Simulation summary

Ti2RhPdGa2 in P-6m2 | DFT (r2SCAN) | Pd-site Vzz: 8.37 ×10²¹ V/m² | quadrupole asymmetry parameter for palladium: 0.00 | magnitude of CQ(Pd): 134 MHz | frequency of the uppermost Pd NQR line: 40.1 MHz
PtRhY2 in Pmc21 | DFT (r2SCAN) | Rh-site Vzz: 2.44 ×10²¹ V/m² | quadrupole asymmetry parameter for rhodium: 0.87
Ni5Ga2Si in I4/mmm | DFT (r2SCAN) | Ga-site Vzz: -4.27 ×10²¹ V/m² | quadrupole asymmetry parameter for gallium: 0.00 | magnitude of CQ(Ga): 17.6 MHz | frequency of the uppermost Ga NQR line: 8.82 MHz | Si-site Vzz: -0.06 ×10²¹ V/m² | quadrupole asymmetry parameter for silicon: 0.00
FeNi5As in P4/mmm | DFT (r2SCAN) | Fe-site Vzz: -0.66 ×10²¹ V/m² | quadrupole asymmetry parameter for iron: 0.00 | As-site Vzz: 2.14 ×10²¹ V/m² | quadrupole asymmetry parameter for arsenic: 0.00 | magnitude of CQ(As): 16.1 MHz | frequency of the uppermost As NQR line: 8.06 MHz
CaTiF5 in C2/c | r²SCAN+U | Ca-site Vzz: -1.25 ×10²¹ V/m² | quadrupole asymmetry parameter for calcium: 0.58 | magnitude of CQ(Ca): 1.23 MHz | frequency of the uppermost Ca NQR line: 0.255 MHz | Ti-site Vzz: 3.52 ×10²¹ V/m² | quadrupole asymmetry parameter for titanium: 0.83
pyrite-type manganese ditelluride in Pa-3 | r²SCAN+rVV10 | Mn-site Vzz: -0.83 ×10²¹ V/m² | quadrupole asymmetry parameter for manganese: 0.88 | magnitude of CQ(Mn): 6.62 MHz | frequency of the uppermost Mn NQR line: 1.78 MHz | Te-site Vzz: 63.6 ×10²¹ V/m² | quadrupole asymmetry parameter for tellurium: 0.00
C2H18CoN2O12S2 in P-1 | r²SCAN+U+rVV10 | N-site Vzz: 2.65 ×10²¹ V/m² | quadrupole asymmetry parameter for nitrogen: 0.33 | magnitude of CQ(N): 1.31 MHz | frequency of the uppermost N NQR line: 1.09 MHz | Co-site Vzz: -9.15 ×10²¹ V/m² | quadrupole asymmetry parameter for cobalt: 0.86
cubic perovskite lead titanate | DFT (r2SCAN) | Pb-site Vzz: 0.00 ×10²¹ V/m² | Ti-site Vzz: 0.00 ×10²¹ V/m² | O-site Vzz: 0.87 ×10²¹ V/m² | quadrupole asymmetry parameter for oxygen: 0.00 | magnitude of CQ(O): 0.536 MHz | frequency of the uppermost O NQR line: 0.161 MHz
Ba2ZnAl in R3m | r²SCAN+rVV10 | Zn-site Vzz: 6.46 ×10²¹ V/m² | quadrupole asymmetry parameter for zinc: 0.00 | magnitude of CQ(Zn): 19.0 MHz | frequency of the uppermost Zn NQR line: 5.71 MHz | Al-site Vzz: -0.22 ×10²¹ V/m² | quadrupole asymmetry parameter for aluminum: 0.00
Au4LaSc2Zn in R-3m | DFT (r2SCAN) | La-site Vzz: -7.56 ×10²¹ V/m² | quadrupole asymmetry parameter for lanthanum: 0.00 | magnitude of CQ(La): 37.6 MHz | frequency of the uppermost La NQR line: 8.06 MHz | Sc-site Vzz: 4.95 ×10²¹ V/m² | quadrupole asymmetry parameter for scandium: 0.00
Ce2Hf2O5S2 in I4/mmm | DFT (r2SCAN) | Hf-site Vzz: 11.9 ×10²¹ V/m² | quadrupole asymmetry parameter for hafnium: 0.04 | magnitude of CQ(Hf): 972 MHz | frequency of the uppermost Hf NQR line: 208 MHz | S-site Vzz: 0.35 ×10²¹ V/m² | quadrupole asymmetry parameter for sulfur: 0.45
AlLa14Mg in P4/mmm | DFT (r2SCAN) | Mg-site Vzz: 0.16 ×10²¹ V/m² | quadrupole asymmetry parameter for magnesium: 0.00 | magnitude of CQ(Mg): 0.764 MHz | frequency of the uppermost Mg NQR line: 0.229 MHz | Al-site Vzz: 0.24 ×10²¹ V/m² | quadrupole asymmetry parameter for aluminum: 0.00
scandium monoxide in R-3m | DFT (r2SCAN) | O-site Vzz: -1.93 ×10²¹ V/m² | quadrupole asymmetry parameter for oxygen: 0.00 | magnitude of CQ(O): 1.20 MHz | frequency of the uppermost O NQR line: 0.359 MHz
Cs2Ge3I8 in C2/m | r²SCAN+rVV10 | Cs-site Vzz: -7.43 ×10²¹ V/m² | quadrupole asymmetry parameter for cesium: 0.10 | magnitude of CQ(Cs): 0.616 MHz | frequency of the uppermost Cs NQR line: 0.132 MHz
Cl6CsHgTa in P312 | r²SCAN+rVV10 | Cs-site Vzz: 3.55 ×10²¹ V/m² | quadrupole asymmetry parameter for cesium: 0.00 | magnitude of CQ(Cs): 0.295 MHz | frequency of the uppermost Cs NQR line: 0.063 MHz | quadrupole asymmetry parameter for tantalum: 0.00
Fe4HfTa in F-43m | DFT (r2SCAN) | Hf-site Vzz: 0.00 ×10²¹ V/m² | Ta-site Vzz: 0.00 ×10²¹ V/m² | Fe-site Vzz: -4.70 ×10²¹ V/m² | quadrupole asymmetry parameter for iron: 0.00
Al4FeRu3 in I4/mmm | DFT (r2SCAN) | Fe-site Vzz: 5.00 ×10²¹ V/m² | quadrupole asymmetry parameter for iron: 0.11 | Al-site Vzz: 0.25 ×10²¹ V/m² | quadrupole asymmetry parameter for aluminum: 0.65 | magnitude of CQ(Al): 0.893 MHz | frequency of the uppermost Al NQR line: 0.250 MHz
O6PdSrTe in P312 | DFT (r2SCAN) | O-site Vzz: -12.7 ×10²¹ V/m² | quadrupole asymmetry parameter for oxygen: 0.64 | magnitude of CQ(O): 7.89 MHz | frequency of the uppermost O NQR line: 2.22 MHz
NbRh2Zn in Pmmn | DFT (r2SCAN) | Zn-site Vzz: -1.45 ×10²¹ V/m² | quadrupole asymmetry parameter for zinc: 0.43 | magnitude of CQ(Zn): 4.27 MHz | frequency of the uppermost Zn NQR line: 1.24 MHz
Ag2CuAsO4 in P1 | DFT (r2SCAN) | Cu-site Vzz: 2.61 ×10²¹ V/m² | quadrupole asymmetry parameter for copper: 0.67 | magnitude of CQ(Cu): 13.9 MHz | frequency of the uppermost Cu NQR line: 7.43 MHz | As-site Vzz: 3.10 ×10²¹ V/m² | quadrupole asymmetry parameter for arsenic: 0.87
CuZn5 in Amm2 | DFT (r2SCAN) | Cu-site Vzz: -1.14 ×10²¹ V/m² | quadrupole asymmetry parameter for copper: 0.11 | magnitude of CQ(Cu): 6.06 MHz | frequency of the uppermost Cu NQR line: 3.04 MHz
CaScMg2 in P4/mmm | DFT (r2SCAN) | Ca-site Vzz: -1.14 ×10²¹ V/m² | quadrupole asymmetry parameter for calcium: 0.00 | magnitude of CQ(Ca): 1.13 MHz | frequency of the uppermost Ca NQR line: 0.241 MHz | Sc-site Vzz: 2.05 ×10²¹ V/m² | quadrupole asymmetry parameter for scandium: 0.00
InLa2Pd2 in Immm | DFT (r2SCAN) | La-site Vzz: 6.29 ×10²¹ V/m² | quadrupole asymmetry parameter for lanthanum: 0.77 | magnitude of CQ(La): 31.3 MHz | frequency of the uppermost La NQR line: 6.29 MHz | Pd-site Vzz: 15.4 ×10²¹ V/m² | quadrupole asymmetry parameter for palladium: 0.03
ordered Hf0.5Ti1.5InC in P3m1 | DFT (r2SCAN) | Hf-site Vzz: 15.0 ×10²¹ V/m² | quadrupole asymmetry parameter for hafnium: 0.00 | magnitude of CQ(Hf): 1225 MHz | frequency of the uppermost Hf NQR line: 263 MHz